Computed values

Cu6Se8TaV in P-4m2 by hybrid DFT (HSE06) → high-frequency relative permittivity 6.34, index of refraction (n) 2.52, n_max − n_min 0.002, normal-incidence reflectivity from ε∞ 0.186, clamped-ion polarisability 54.3 Å³ per formula unit
BaLaAgSeS2 in Cmcm by hybrid DFT (HSE06) → high-frequency relative permittivity 5.60, index of refraction (n) 2.37, n_max − n_min 0.155, normal-incidence reflectivity from ε∞ 0.165, clamped-ion polarisability 23.6 Å³ per formula unit
Ge4SSe3 in Pmn21 by DFT (r2SCAN) (remark: has imaginary modes) → high-frequency relative permittivity 21.0, index of refraction (n) 4.58, n_max − n_min 1.032, normal-incidence reflectivity from ε∞ 0.412, clamped-ion polarisability 38.3 Å³ per formula unit, highest polar longitudinal optical phonon frequency 256 cm-1
S4Sr2V in P21/m by hybrid DFT (HSE06) → high-frequency relative permittivity 5.30, index of refraction (n) 2.30, n_max − n_min 0.162, normal-incidence reflectivity from ε∞ 0.156, clamped-ion polarisability 24.3 Å³ per formula unit
As2CuLaZn in P3m1 by DFT (r2SCAN) → high-frequency relative permittivity 17.1, ionic dielectric constant 9.79, index of refraction (n) 4.14, n_max − n_min 0.118, normal-incidence reflectivity from ε∞ 0.373, clamped-ion polarisability 21.3 Å³ per formula unit
PdB2S4O16 in P-1 by hybrid DFT (HSE06) → high-frequency relative permittivity 2.57, index of refraction (n) 1.60, n_max − n_min 0.145, normal-incidence reflectivity from ε∞ 0.054, clamped-ion polarisability 23.0 Å³ per formula unit
Bi2IO4Y in P4/mmm by hybrid DFT (HSE06) → high-frequency relative permittivity 5.67, index of refraction (n) 2.38, n_max − n_min 0.185, normal-incidence reflectivity from ε∞ 0.167, clamped-ion polarisability 21.5 Å³ per formula unit
La2O4 in C2/m by hybrid DFT (HSE06) → high-frequency relative permittivity 3.81, index of refraction (n) 1.95, n_max − n_min 0.060, normal-incidence reflectivity from ε∞ 0.104, clamped-ion polarisability 10.7 Å³ per formula unit
orthorhombic As2Si in Pbam by r2SCAN and r2SCAN+rVV10 → high-frequency relative permittivity 10.3, ionic dielectric constant 0.59, index of refraction (n) 3.20, n_max − n_min 0.459, normal-incidence reflectivity from ε∞ 0.275, clamped-ion polarisability 12.6 Å³ per formula unit
La2HfO5 in C2/c by hybrid DFT (HSE06) → high-frequency relative permittivity 4.03, index of refraction (n) 2.01, n_max − n_min 0.031, normal-incidence reflectivity from ε∞ 0.112, clamped-ion polarisability 14.6 Å³ per formula unit
Li2Sc2CO2 in R-3m by DFT-PBEsol → high-frequency relative permittivity 10.38, min ω_opt(Γ) 175 cm-1, maximum zone-center phonon frequency with LO-TO splitting 702 cm-1, static birefringence Δn(0) 3.85, wavenumber of the lowest infrared-active vibration 175 cm-1
Ba3CaSb2O9 in C2/c by DFT (r2SCAN) → high-frequency relative permittivity 3.61, ionic dielectric constant 15.6, index of refraction (n) 1.90, n_max − n_min 0.033, normal-incidence reflectivity from ε∞ 0.096, clamped-ion polarisability 25.9 Å³ per formula unit
Ba5OSe4 in I4 by r2SCAN and r2SCAN+rVV10 → high-frequency relative permittivity 4.71, ionic dielectric constant 25.7, index of refraction (n) 2.17, n_max − n_min 0.005, normal-incidence reflectivity from ε∞ 0.136, clamped-ion polarisability 43.9 Å³ per formula unit
K2Mn(SO4)2·2H2O in P-1 by hybrid DFT (HSE06) → high-frequency relative permittivity 2.33, index of refraction (n) 1.53, n_max − n_min 0.046, normal-incidence reflectivity from ε∞ 0.044, clamped-ion polarisability 16.5 Å³ per formula unit
AlPSe4 in P-42c by hybrid DFT (HSE06) → high-frequency relative permittivity 5.19, index of refraction (n) 2.28, n_max − n_min 0.005, normal-incidence reflectivity from ε∞ 0.152, clamped-ion polarisability 23.0 Å³ per formula unit
Sc2S3 in P-1 by hybrid DFT (HSE06) → high-frequency relative permittivity 6.34, index of refraction (n) 2.52, n_max − n_min 0.107, normal-incidence reflectivity from ε∞ 0.186, clamped-ion polarisability 16.4 Å³ per formula unit